Simulation summary

## Br3I3MnTc in P1
r2SCAN+U results
volume of the conventional unit cell (Z = 1): 283.7 Å³

## lanthanum iridium palladium antimonide (LaIrPdSb2) in P4/nmm
PBEsol results
unit cell volume (Z = 2): 218.5 Å³